Calculated properties

Calculations on SrFeBP2O8(OH)2 (C2/c) with r²SCAN+U yield a Sr-site Vzz of -1.97 ×10²¹ V/m², an asymmetry parameter of the electric field gradient at Sr of 0.80, a magnitude of e²qQ/h at the Sr site of 14.6 MHz, a highest-frequency Sr NQR line of 2.30 MHz, a Fe-site Vzz of 1.53 ×10²¹ V/m² and an asymmetry parameter of the electric field gradient at Fe of 0.79.
With r²SCAN+U, we obtain for IrV3O9 (C2/c) a cell volume per atom of 15 Å³/atom.
With DFT-r2SCAN, we obtain for YPb3 (Pm-3m) (lattice parameters set to CaPb3 values) (remark: doubtful) an average DOS within approximately ±0.2 eV of the Fermi level of 0.513 states/eV per atom and a ⟨vF⟩ of 6.363 10⁵ m/s.
With Boltzmann equation in PET-MAD, on a structure that the potential relaxed and DFT didn't, we obtain for La2O2Te (I4/mmm) (temperature: 300) an isotropic average of the lattice thermal conductivity κl at 300 K from MLP-based BTE calculations of 9.12 W m⁻¹ K⁻¹, a lattice thermal conductivity along the most conductive direction at 300 K from the Boltzmann transport equation with a machine-learned potential of 11.03 W m⁻¹ K⁻¹, a lattice thermal conductivity along the least conductive direction at 300 K (BTE, machine-learned potential) of 5.29 W m⁻¹ K⁻¹, a κL anisotropy (max/min) at 300 K from the phonon BTE with an ML potential of 2.08, a direction-averaged LTC in the isotopically pure limit at 300 K (MLP-based phonon BTE) of 9.30 W m⁻¹ K⁻¹ and a MLIP-predicted mean relative line width of the phonon modes at 300 K from the Peierls-Boltzmann equation of 1.40 %.
Calculations on Na2Mg3Pb2 (C2/m) with DFT-r2SCAN yield a formation energy of -0.2 eV/atom.
With r²SCAN+rVV10, we obtain for C4H16In2N2S7Sb2 (C2/c) a formation energy of -0.3 eV/atom.
Calculations on Sr2YPd3Sb4 (P-4m2) with r²SCAN+rVV10 yield an unscreened plasma energy of the conduction electrons of 3.30 eV, a lowest unscreened intraband plasma energy over electric-field directions of 1.18 eV, an energy of the lowest-lying plasmon of 13.09 eV, a solar energy absorption of an opaque layer of 55 %, a visible light transmittance of a 10 nm film of 40 % and a spectral width of the indefinite-permittivity range of 0.07 eV.
With r²SCAN+rVV10, we obtain for cubic TiRu(110) on top of cubic AlP(110) a smallest cross-interface atomic separation of 2.42 angstrom and a dipole potential step across the interface of -0.09 eV.
With DFT-HSE06, we obtain for a Va_Se center in Ag2CdSnSe2S2 (Fmm2) (remark: further charges may be stable) a (0/+1) charge transition level above the VBM of 0.06 eV and a (0/+1) charge transition level below the CBM of 0.84 eV.
Calculations on TiPt2Al (P4/mmm) with HISS yield an elastic constant C13 of 169.6 GPa, an elastic constant C33 of 327.1 GPa, an elastic constant C44 of 117.9 GPa, a VRH Poisson's ratio of 0.302, a vL (polycrystal) of 5.153 km s⁻¹ and a transverse acoustic velocity vT in polycrystalline form of 2.746 km s⁻¹.
Calculations on Rb2HfH6 (Ama2) with r²SCAN shifted to the HSE06 gap yield a refractive index na at 589 nm of 1.99, a real part of the refractive index for E ∥ b at 589 nm of 1.90 and a c-axis refractive index at 589 nm of 1.91.
With r²SCAN+U, we obtain for LaFeIrO6 (P312) an in-plane (ab) hole effective mass of 7.3 m_e and a m*h,∥c of 4.3 m_e.